In2Mn2O7 in Fd-3m, no. 227 | PBEsol+DMFT at 600 K | magnetic ions' share of the states at the poorer edge of the gap by DMFT, taken as 0 if there is no gap or a wide band sets it: 60 %
Co3Ta2Ge in P63/mmc, no. 194, double counting: fixed, bands: pbesol, kelvin: 600 | PBEsol+DMFT at 600 K with a fixed double counting | magnetic ions' share of the states at the poorer edge of the gap by DMFT, taken as 0 if there is no gap or a wide band sets it: 0.00 %
AlMnFe2 in I4/mmm, no. 139 | PBEsol+DMFT at 600 K with a fixed double counting | magnetic ions' share of the states at the poorer edge of the gap by DMFT, taken as 0 if there is no gap or a wide band sets it: 0.00 %
Mn2Ti3H2 in I4/mmm, no. 139, u: 7.1, j: 1.0, double counting: fixed, bands: r2scan, kelvin: 600 | r2SCAN+DMFT at 600 K with U = 7.1 eV, J = 1 eV and a fixed double counting | magnetic ions' share of the states at the poorer edge of the gap by DMFT, taken as 0 if there is no gap or a wide band sets it: 0.00 %
HfVO4 in P2/c, double counting: following, bands: r2scan, kelvin: 600 | r2SCAN+DMFT at 600 K | magnetic ions' share of the states at the poorer edge of the gap by DMFT, taken as 0 if there is no gap or a wide band sets it: 82 %
Al2Mn5Nb3 in I4/m, no. 87, u: 8.0, double counting: fixed, bands: r2scan, kelvin: 600 | r2SCAN+DMFT at 600 K with U = 8 eV and a fixed double counting | magnetic ions' share of the states at the poorer edge of the gap by DMFT, taken as 0 if there is no gap or a wide band sets it: 0.00 %
V6YS8 in R-3, no. 148, double counting: fixed, bands: r2scan, kelvin: 600 | r2SCAN+DMFT at 600 K with a fixed double counting | magnetic ions' share of the states at the poorer edge of the gap by DMFT, taken as 0 if there is no gap or a wide band sets it: 0.00 %
Ni7Ge4 in Imm2 | PBEsol+DMFT at 600 K with a fixed double counting | magnetic ions' share of the states at the poorer edge of the gap by DMFT, taken as 0 if there is no gap or a wide band sets it: 0.00 %